Fe3CoPd3 [Cm]
functional: PET-OMat-S (machine-learned potential)
unit cell volume (Z = 2): 188.1 Å³

LiPb [Fd-3m]
functional: GGA-PBEsol
cell volume V: 393.3 Å³
number of formula units Z: 8
volume per atom: 24.58 Å³

In2SbAsS6Se2 [P1, triclinic]
functional: PET-OMAD-S (machine-learned potential)
unit cell volume (12 atoms): 323.9 Å³

Zn3TlInSe6 [R3, rhombohedral]
functional: BEEF-vdW
volume of the conventional unit cell (hexagonal axes): 907.9 Å³
number of atoms in the cell: 33

Tb3Pd3Sb4 [I-43d, cubic]
functional: r²SCAN
cell volume: 934.0 Å³
number of atoms in the cell: 40
volume per atom: 23.35 Å³

NbSi4C5 [P3m1, trigonal]
functional: GFN1-xTB (tight binding)
conventional cell volume (Z = 1): 118.0 Å³

HfCoZn [Cmcm, orthorhombic]
functional: r²SCAN
volume of the conventional unit cell (12 atoms): 177.7 Å³

Hf3As2Te2 [R-3m]
functional: r²SCAN+rVV10
volume of the unit cell (hexagonal axes): 518.7 Å³
number of formula units Z: 3